K2NiO2 (I4/mmm) | r2SCAN+U | highest phonon frequency 891 cm-1 | highest longitudinal phonon frequency at gamma 891 cm-1 | mean phonon frequency 234 cm-1 | Debye temperature of the mean phonon frequency 450 K | widest phonon gap 407 cm-1 | zero point energy 43.6 meV/atom
amorphous Si68H14O10N8 at 2.371 g/cm³ | r2SCAN+rVV10 (remark: a learned potential made the glass) | harmonic heat capacity (500 K) 0.938 J/(g K) | harmonic heat capacity (600 K) 0.982 J/(g K)
cubic scandium sesquioxide (Ia-3), interstitial Fe atom | r2SCAN with HSE06 band edges (remark: further charges may be stable) | transition level below conduction band (+4/+3) 5.08 eV | transition level above valence band (+3/+2) 1.83 eV | transition level below conduction band (+3/+2) 3.87 eV | transition level above valence band (+2/+1) 2.75 eV | transition level below conduction band (+2/+1) 2.95 eV
monoclinic gallium sesquioxide, pair made of a Ga monovacancy and S incorporated on the O sublattice | r²SCAN (remark: S_O–v_Ga(+5) may not be converged; S_O–v_Ga(+3) can rearrange into a lower defect; S_O–v_Ga can rearrange into a lower defect) | transition level above valence band (+5/+3) 0.38 eV
Mg3HgSSe3 (Pm) | HSE | onset of strong absorption (10 per μm) 3.375 eV | reflectance at 589 nm 16.44 % | refractive index at 589 nm 2.364 | extinction coefficient at 589 nm 0.002 | refractive index at 193 nm 2.694 | extinction coefficient at 193 nm 1.216
NbIr6Al5 (Immm) | r²SCAN | colour CIELAB (L*) 76 | colour CIELAB (a*) 0.00 | colour CIELAB (b*) -1 | colour CIELAB (C*) 1
CsPaAt6 (R-3m) | r2SCAN+rVV10 | field gradient Vzz (Cs) -0.77 ×10²¹ V/m² | field gradient's asymmetry (Cs) 0.06 | quadrupole coupling size (Cs) 0.064 MHz | highest NQR line (Cs) 0.014 MHz | field gradient Vzz (Pa) 6.05 ×10²¹ V/m² | field gradient's asymmetry (Pa) 0.01
Cd7S5SeTe (R3m), at 4.5 GPa | GGA-PBEsol | calculated band gap 0.00 eV